Simulation summary

| Crystal | Symmetry | System | Method | Remark | Largest atomic spin magnetic moment [μB] |
|---|---|---|---|---|---|
| A15 Nb$_3$Sn | - | Fe-for-Sn substitution ($\mathrm{Fe_{Sn}}$), 1 in 8 | r2SCAN meta-GGA | doubtful | 2.752 |
| monoclinic Ni$_2$As$_2$O$_7$ | C2/m | at 15 GPa | r2SCAN meta-GGA | - | 1.697 |